First-principles data

compound  symmetry  functional  result
BaOs2B2  Fddd  DFT (r2SCAN)  crystal density 11.09 g cm⁻³; cohesive energy (E_coh) 6.26 eV/atom; density of states at the Fermi energy 0.517 per eV per atom
FeRuP₈  C2  DFT (r2SCAN)  crystal density 4.53 g cm⁻³; formation energy with respect to competing phases 43 meV/atom; cohesive energy (E_coh) 4.20 eV/atom
KNa₂B₃O₆  P1  r2SCAN, of the electrons alone, at long wavelengths  RI 1.535; refractive index anisotropy (Δn) 0.106
monoclinic Ba₂BiTaO₆  -  DFT (r2SCAN)  ΔHf -2.77 eV/atom